At the PBEsol level, La2MoO6 (I-42m) (at 12 GPa) (remark: doubtful) shows a hole eff. mass (directional harmonic avg.) of 1.857 m_e. According to LAK, Si2H2Cl4 (P21/c) (+1% strain applied along the [001] axis) (remark: doubtful) has a hole eff. mass (directional harmonic avg.) of 6.666 m_e.